{"formula": "Ba2BiSbS5", "sg": "Cmc2_1, orthorhombic", "case": "p-type transport", "xc": "HSE06 + SOC", "Seebeck coefficient α for a doping density of 1e+18/cm³ at 600 K [μV/K]": 42, "Seebeck coefficient α for a doping density of 1e+19/cm³ at 600 K [μV/K]": 187, "Seebeck coefficient α for a doping density of 1e+20/cm³ at 600 K [μV/K]": 186, "Seebeck coefficient α for a doping density of 1e+21/cm³ at 600 K [μV/K]": 18}